Computed values

r²SCAN predicts that TaHf₂MnN₅ (C2/m, no. 12) has a formation energy of -1.43 eV/atom.
r²SCAN+rVV10 gives C₁₀H₁₀Br₂N₆O₂Zn (P2₁/m, no. 11) a formation energy of -0.27 eV/atom.
r²SCAN+rVV10 gives Cd₆OS₅ (P4̄m2, no. 115) a formation energy of -0.83 eV/atom.
r²SCAN+rVV10 gives CoCeCsS₃ (Cmcm, no. 63) a formation energy of -1.59 eV/atom.
AM05 gives AlRu₃Ta₄ (P4/mmm, no. 123) a formation energy of -0.22 eV/atom.
r²SCAN predicts that Co₂AuNaO₄ (C2/m, no. 12) has a formation energy of -1.16 eV/atom.
PET-MAD-S 1.6 (machine-learned potential) predicts that ZnSr₂Ba (I4/mmm, no. 139) has a formation energy of -0.08 eV/atom.
r²SCAN predicts that InZnY (P6₃/mmc, no. 194) has a formation energy of -0.56 eV/atom.